When Sc4CSeS2 [Imma] (Imma order with 62% unlike pairs) is calculated with BEEF-vdW (remark: doubtful: it includes the strain energy of another functional's geometry), the formation energy is -1.5 eV/atom.